First-principles data

CdZnS₂ (P4̄m2, no. 115), under 0.5 GPa by GW (G0W0@PBE) → calculated bandgap energy 2.42 eV
AgAl (P6₃/mmc, no. 194) by DFT-r2SCAN → calculated bandgap energy 0.00 eV
Sn₃GeO₄, 2D form by DFT-HSE06 → calculated bandgap energy 3.16 eV
CoMnPN₃ (Cc, no. 9) by DFT-HSE06 → calculated bandgap energy 2.62 eV